First-principles data

According to r2SCAN, the (111) surface of Co-Ir-Pt compound Co7IrPt24 in Pm-3m (slab: large) has an adsorption energy of H2O by r2SCAN of -0.63 eV, an adsorption energy of NH3 by r2SCAN of -1.37 eV and an adsorption energy of H2O less that of NH3 by r2SCAN of 0.74 eV.